Computed values

Task: estimate the r²SCAN result for Mg2OsH4 in Cmcm.
Answer: electron mass parallel to the a-axis 0.62 m₀, me*[010] 0.91 m₀ and c-axis electron effective mass 1.2 m₀

Task: estimate the r²SCAN result for AlTaO4 in I4_1md.
Answer: effective mass of electrons in the (001) plane 2.5 m₀ and c-axis electron effective mass 0.72 m₀